## Ba2ScInSnO3(001) slab in P4/nmm
r2SCAN results
specific surface energy: 0.70 J/m2

## MgPdPt14 in P4/mmm
r2SCAN results
N(EF) with SOC: 1.29 per eV per atom

## C19H20INO3 in P1
r2SCAN+rVV10 results
me* (5° from [100]): 0.73 m0
effective electron mass at 8° to the b* axis: 15 m0
effective electron mass at 6° to the c direction: 33 m0

## Y2RuIr in P4/mmm
r2SCAN results
Y 4d PDOS per atom integrated over occupied states: 2.1
band center ε_4d − EF of occupied Y states: -2.17 eV
Ru 4d PDOS per atom integrated over occupied states: 7.5
band center ε_4d − EF of occupied Ru states: -1.39 eV
Ir 5d PDOS per atom integrated over occupied states: 8.1
band center ε_5d − EF of occupied Ir states: -2.40 eV